r²SCAN run on triclinic Ag2PdRuF8 [P-1, No. 2] finished: Ag phonon band center = 83 1/cm, Pd phonon band center = 175 1/cm, Ru phonon band center = 264 1/cm, F phonon band center = 291 1/cm
r²SCAN run on tetragonal Ca2MgF6 [P42/mnm, No. 136] finished: Ca phonon band center = 240 1/cm, Mg phonon band center = 334 1/cm, F phonon band center = 269 1/cm
r²SCAN run on Mg6Ni16Si7 [Fm-3m] finished: Mg phonon band center = 250 1/cm, Ni phonon band center = 199 1/cm, Si phonon band center = 318 1/cm
r²SCAN run on marcasite-type RuSb2 finished: Ru phonon band center = 189 1/cm, Sb phonon band center = 150 1/cm
r²SCAN run on tetragonal LiGa(SeO3)2 [I-42d, No. 122] finished: Li phonon band center = 375 1/cm, Ga phonon band center = 226 1/cm, Se phonon band center = 259 1/cm, O phonon band center = 454 1/cm
r²SCAN+rVV10 run on defect chalcopyrite HgAl2Te4 finished: Hg phonon band center = 61 1/cm, Al phonon band center = 279 1/cm, Te phonon band center = 104 1/cm
r²SCAN+rVV10 run on tetragonal FeIn2S4 [I-42m, No. 121] finished: Fe phonon band center = 177 1/cm, In phonon band center = 124 1/cm, S phonon band center = 248 1/cm
r²SCAN run on NASICON-type BaTi4(PO4)6 finished: Ba phonon band center = 88 1/cm, Ti phonon band center = 327 1/cm, P phonon band center = 641 1/cm, O phonon band center = 505 1/cm